Computed values

compound & space group & method & remark & magnetic moment [μB/formula unit] \\
\hline
V$_{5}$MnFe$_{4}$ & P4/mmm & MGGAC & doubtful; another spin order may be lower & 3.26 \\
BaCa$_{2}$MnPHF$_{4}$ & P4/nmm & DFT-r2SCAN & - & 0.00 \\
Mn$_{5}$Fe$_{5}$Si$_{2}$C$_{2}$ & Cmcm & DFT-r2SCAN & - & 18.33 \\
rhombohedral Th$_{2}$Co$_{17}$ & - & DFT-r2SCAN & - & 26.54 \\
fct CoPt & - & DFT-PBE & - & 2.19 \\
MgMn$_{2}$Ge$_{2}$ & I4/mmm & DFT-r2SCAN & - & 0.00 \\
half-Heusler VNiSb & - & DFT-r2SCAN & - & 2.00 \\
Mg$_{7}$Si$_{6}$PoF$_{42}$ & R$\bar{3}$ & DFT-r2SCAN & - & 0.00 \\
Sc2AlSi3 & Amm2 & DFT-PBEsol & - & 0.00 \\
SOF$_{2}$ (thionyl difluoride) & P2$_{1}$2$_{1}$2$_{1}$ & optB86b-vdW & - & 0.00 \\
Mg$_{6}$GaGe$_{2}$ & P$\bar{6}$2m & r²SCAN+rVV10 & - & 0.00 \\
Pd$_{3}$Pt$_{12}$Ga & P4/mmm & DFT-r2SCAN & - & 0.00 \\
SrFeGe$_{2}$ & P2$_{1}$/m & DFT-r2SCAN & - & 0.00 \\
NbRuBi & P4mm & r²SCAN+rVV10 & the magnetic order is undecided & 0.10 \\
Li$_{2}$CrTe$_{2}$ & P$\bar{4}$m2 & WC & another spin order may be lower & 4.0 \\
TiYO$_{3}$ & P3m1 & DFT (LDA) & another spin order may be lower & 0.71 \\
BaZnCo2F8 & P-1 & r²SCAN+U & - & 0.00 \\
scheelite samarium orthovanadate & - & DFT-r2SCAN & 4f moments left out & 0.00 \\
Mg$_{4}$HgS$_{5}$ & R3m & DFT-r2SCAN & - & 0.00 \\
RhCo$_{3}$ & Imm2 & MS-B86bl & another spin order may be lower & 5.95 \\
FeRuO4 & I41md & r²SCAN+U & - & 0.00 \\
TlAgS & Pnma & DFT-PBE & - & 0.00 \\
BaSrScRuO$_{6}$ & F$\bar{4}$3m & BLYP & not the ground state & 2.89 \\
Ti$_{2}$CuSb$_{3}$ & P$\bar{4}$m2 & DFT-r2SCAN & the magnetic order is undecided & 0.45 \\